Computed values

cubic Dy₄Sb₃ (I4̄3d)
functional: r2SCAN
intraband plasma frequency Ωp: 2.4 eV
Fermi-surface rms of the electron group velocity: 0.25 ×10⁶ m/s
logarithmic average phonon frequency ω_log: 9.7 meV
Allen–Dynes root-mean-square phonon frequency ω2: 11 meV
product λ⟨ω²⟩ of electron-phonon coupling strength and mean-square phonon energy: 72 meV²
energy below which phonons contribute 50% of the EPC constant λ: 9.7 meV

SrMg₂ Laves phase
functional: r2SCAN
intraband plasma frequency Ωp: 3.6 eV
Fermi-surface rms of the electron group velocity: 0.50 ×10⁶ m/s
logarithmic average phonon frequency ω_log: 15 meV
Allen–Dynes root-mean-square phonon frequency ω2: 18 meV
product λ⟨ω²⟩ of electron-phonon coupling strength and mean-square phonon energy: 74 meV²
energy below which phonons contribute 50% of the EPC constant λ: 18 meV